* zinc-blende SiGe (F-43m), P on Ge's site next to Sb on Si's site, an ordered alloy: HSE06 (remark: shallow levels aren't counted) most negative thermodynamically stable charge state 0 e
* MnFe3Cr2P6O24 (P1, triclinic): r2SCAN+U effective density of states in the valence band at 300 K 4.2e+20 cm^-3, separation of the two highest valence bands in the VBM spin channel 0.69 eV, absolute VBM↑–VBM↓ separation 0.73 eV
* IrMo2Ta3 (P4/mmm, tetragonal): r2SCAN Im ε_inter at ħω = 3 eV 15, Im ε_inter at ħω = 5 eV 16
* C11H14BrNO3 (P21, monoclinic): r2SCAN+rVV10 electron mass parallel to the b-axis 5.4 m_e
* MnTbB4 (Pbam, orthorhombic): r2SCAN second-order elastic constant C11 504 GPa, second-order elastic constant C12 59.5 GPa, second-order elastic constant C13 73.3 GPa, second-order elastic constant C22 497 GPa, second-order elastic constant C23 70.7 GPa, second-order elastic constant C33 337 GPa
* TiTlSbO4 (P21/m, monoclinic): r2SCAN+rVV10 E_above_hull 84 meV/atom, cohesive energy Ec 5.13 eV/atom, mass density 5.94 g/cm3, formation energy with SOC -2.036 eV/atom
* Ca4SiTe2 (I-42d): r2SCAN+rVV10 formation enthalpy -1.28 eV/atom
* TlLaI, Ra substitutional on La in a sheet, 1-in-8 replacement: r2SCAN+D3(BJ) (remark: doubtful: the moment doesn't fit the electron count, so bands are partly filled on this k-mesh) total spin magnetic moment of the cell 0.508 μ_B, maximum local spin moment 0.029 μ_B
* Al(100)/KBr(100): r2SCAN+rVV10 (remark: this method failed a lab check: work of separation) work of separation 0.227 J/m²
* rhombohedral BiFeO3 (R3c): derived from the RPA on the spins' coupling (on r2SCAN+U's orbitals) ΔE_RPA = E(FM) − E(lowest antiparallel order) 190 meV per magnetic atom
* Zr2CN(100) (I41/amd, tetragonal): r2SCAN E_surf 1.63 J/m²
* CrGe2Br6 (C2/m): r2SCAN+U+rVV10 formation enthalpy -0.68 eV/atom
* Zn2SrBaSi2 (P-3m1, trigonal): r2SCAN 450 nm reflectance 33 %, 550 nm reflectance 43 %, 633 nm reflectance 44 %, 650 nm reflectance 46 %
* PdIrSr6Ba2 (Fm-3m, cubic): r2SCAN volume magnetization μ0M 0.041 T, spin polarization P at the Fermi energy -53 %
* CuLuS2(20-21) (P3m1, trigonal), S termination above Lu, from the bulk band edges: r2SCAN surface electron affinity 3.60 eV
* Mg2K3Br7 (Cmmm, orthorhombic): r2SCAN+rVV10 energy offset between the first and second valence bands 0.03 eV
* rock-salt SnTe (Fm-3m), -1% biaxial strain in the (111) plane: PBEsol (remark: doubtful: the k-mesh, or the interpolation on it, may be too coarse) lowest zone-center optical phonon frequency (negative if imaginary) 25.06 cm^-1
* InAg2BSe4 (I-4, tetragonal): r2SCAN one-dimensional rms displacement of Ag atoms at 298 K 0.186 Å, one-dimensional rms displacement of In atoms at 298 K 0.123 Å, one-dimensional rms displacement of B atoms at 298 K 0.110 Å, one-dimensional rms displacement of Se atoms at 298 K 0.125 Å
* PbTeO3 (P41): r2SCAN main Raman peak position 125 cm^-1, percentage share of the strongest Raman line in the spectrum's area 14, Raman efficiency of the strongest peak 410 ×10⁻⁹ per cm per sr, Raman scattering efficiency dS/dΩ summed over all modes 3000 ×10⁻⁹ per cm per sr, isotropic average of the electronic dielectric tensor 4.94
* Hg(OH)F (P212121), (001) surface, ending in OHF over Hg, from the bulk band edges: HSE06 surface ionization energy 7.20 eV
* In4Pd2MgY (Amm2, orthorhombic): r2SCAN ρλ product along the least favorable axis 24.1 ×10⁻¹⁶ Ω m²
* amorphous Sb43Ge22Te35: r2SCAN+rVV10 (remark: a learned potential made the glass) ρ 5.829 g/cm3, Young modulus 28.612 GPa, CN_avg 3.020, average bond distance 2.794 Å, formation energy relative to the pure elements 0.082 eV/atom
* Ru5TiSc2Si2 (P4/mbm, tetragonal): r2SCAN atomic volume 15.0 Å^3/atom
* Al2Se3S2 (Cm, monoclinic), uniaxial [010] strain of -1%: r2SCAN atomic volume 23.8 Å^3/atom